Calculated properties

orthorhombic TaRhSr4O8 [No. 65] by hybrid DFT (HSE06) -> calculated least direct gap 3.52 eV, calculated band gap with spin-orbit coupling 3.51 eV, calculated least direct gap with spin-orbit coupling 3.51 eV
tetragonal Zn2Mg2CsP3 [No. 115] by hybrid DFT (HSE06) -> calculated least direct gap 2.02 eV, calculated band gap with spin-orbit coupling 1.81 eV